Q: What does r2SCAN give for Rb2Li2PuO4 in C2/m?
A: The E_hull is 0.0 meV per atom, the E_coh is 4.47 eV/atom, the ρ is 6.03 g cm⁻³ and the formation energy E_f calculated with spin–orbit coupling (SOC) is -2.343 eV/atom.

Q: What does r2SCAN+rVV10 give for triclinic C12H8N2O9P2VZn2 in P-1, #2?
A: The E_hull is 142 meV per atom, the E_coh is 5.39 eV/atom and the ρ is 2.47 g cm⁻³.

Q: What does r2SCAN+rVV10 give for monoclinic AuCsS3Sn in C2/m, #12?
A: The E_hull is 23 meV per atom, the E_coh is 3.62 eV/atom, the ρ is 4.99 g cm⁻³ and the formation energy E_f calculated with spin–orbit coupling (SOC) is -0.729 eV/atom.

Task: estimate the r2SCAN result for monoclinic O6PrSe2Tl in C2/c, #15 (remark: 4f levels left out).
Answer: E_hull 10 meV per atom, ρ 5.72 g cm⁻³ and formation energy E_f calculated with spin–orbit coupling (SOC) -1.642 eV/atom

Q: What does r2SCAN give for triclinic BaCuO8S2 in P-1, #2?
A: The E_hull is 28 meV per atom, the E_coh is 4.69 eV/atom and the ρ is 4.26 g cm⁻³.

Task: estimate the r2SCAN+rVV10 result for orthorhombic BrClOOs in Imm2, #44.
Answer: E_hull 2 meV per atom, E_coh 4.29 eV/atom, ρ 6.86 g cm⁻³ and formation energy E_f calculated with spin–orbit coupling (SOC) -0.739 eV/atom

Q: What does r2SCAN+rVV10 give for hexagonal CsNdS2 in P63/mmc, #194 (remark: 4f levels left out)?
A: The E_hull is 0.0 meV per atom and the ρ is 4.60 g cm⁻³.

Q: What does r2SCAN+U give for monoclinic Ba4CaCr4Cu2F28 in C2, #5?
A: The E_hull is 24 meV per atom and the ρ is 4.46 g cm⁻³.